| Compound | Space group | Method | Remark | Result |
|---|---|---|---|---|
| tetragonal O5Tl4W | #79 | SevenNet-l3i5 (machine-learned potential) | doubtful | unit cell volume (20 atoms) 388.8 Å³ |
| trigonal CrGeTe2 | #164 | DFT-PBE | - | unit cell volume (Z = 1) 101.9 Å³ |
| BaAg2GaSe4 | I-42m | DFT-HSE06 | - | unit cell volume (16 atoms) 419.9 Å³; volume per atom 26.25 Å³ |
| triclinic Mn2Pa3 | #2 | DFT-r2SCAN | - | conventional cell volume (Z = 3) 299.1 Å³ |
| monoclinic BaMg3O6Sr2 | #5 | r2SCAN+rVV10 | - | cell volume V 376.1 Å³; number of formula units Z 2 |
| monoclinic AlGa4P3Sb2 | #8 | PET-OMat-S (machine-learned potential) | - | cell volume V 482.5 Å³; number of formula units Z 2 |
| monoclinic Cu2HgPbSe2Te2 | #5 | DFT-PBEsol | - | volume of the unit cell 440.9 Å³; number of atoms in the cell 16 |
| Al2B2P3Sb | R3m | DFT-r2SCAN | - | unit-cell volume (hexagonal axes, 24 atoms) 426.7 Å³ |